Computed values

r²SCAN (on a learned potential's structures, which DFT didn't relax again where its forces were small, with any size correction from that potential's own relaxations) run on RaSnO3 [P63/mmc] finished: lowest energy barrier for long-range migration of interstitial Cu = 2.25 eV